Calculated properties

Within r²SCAN, hexagonal Au₂HfAl (P6₃/mmc) (remark: metallic, and in good metals electrons carry most of the heat) is found to have a K/μ of 2.90, a longitudinal speed of sound of 4.08 km/s, a transverse speed of sound of 1.98 km/s, a Debye velocity of 2.23 km/s, a Debye temperature θD of 252 K and an amorphous limit of the lattice thermal conductivity of 0.65 W m-1 K-1.
The v_O defect in orthorhombic CaAlO(BO₃) (Ccc2) (8d: 0.15, 0.37, 0.73) was studied in r2SCAN with HSE06 band edges (remark: further charges may be stable; From another starting structure this defect rearranged the whole cell, so a lower form exists, its energies are upper limits, and its levels may be wrong), where its zero-phonon line energy E_ZPL for capture of a hole by the defect with charge 0 equals 3.36 eV, its lattice reorganization energy λ (h⁺ capture, initial q = 0) equals 2.03 eV, its mean phonon energy ħω for hole capture at q = 0 equals 75 meV, its classical hole capture barrier from the configuration coordinate diagram (initial charge 0) equals 0.22 eV, its peak photon energy emitted if hole capture by the 0 charge state is radiative equals 1.33 eV and its emission linewidth at 300 K for hole capture by the 0 charge state equals 0.97 eV.
Within r2SCAN with HSE06 band edges, La on Mo's site in La6MoO12 (R-3) (remark: further charges may be stable) is found to have a no. of unpaired e⁻ (charge -1) of 0.00, a no. of unpaired e⁻ (charge -2) of 1 and a no. of unpaired e⁻ (charge -3) of 0.00.
rhombohedral Ca₂YMg₉ (R3̄m) was studied in r²SCAN, where its formation energy from the elements equals -0.1 eV per atom.
an Al₀.₃₇₅In₀.₆₂₅P/In₀.₁₈₇₅Al₀.₁₂₅Ga₀.₆₈₇₅As heterostructure grown on AlAs(001) was studied in HSE06+SOC, where its band offset CBM(second layer) − CBM(first layer) equals -0.365 eV, its band offset VBM(first layer) − VBM(second layer) equals -0.623 eV, its calculated bandgap of the first layer equals 2.208 eV and its calculated bandgap of the second layer equals 1.219 eV.
tetragonal GdYbRh₂B₂N₂ (P4mm) was studied in r²SCAN, where its unscreened plasma frequency equals 2.55 eV, its r.m.s. Fermi speed equals 2.00 ×10⁵ m/s, its ρ0λ product equals 19.5 ×10⁻¹⁶ Ω m², its minimum plasma frequency equals 1.88 eV, its largest principal value of ωp equals 2.83 eV and its electrical resistivity times electron mean free path (ρ·λ) for transport along the best axis equals 16.0 ×10⁻¹⁶ Ω m².
Within r²SCAN, BaMg2FeH8 (P-3m1) (at 300 K) is found to have a lattice thermal conductivity κL in the a direction of 6.3 W m-1 K-1 and a lattice thermal conductivity along [010] of 6.3 W m-1 K-1.
Within PBEsol, orthorhombic V₅NbC₂N₄ (Amm2) is found to have a bulk modulus of 292 GPa.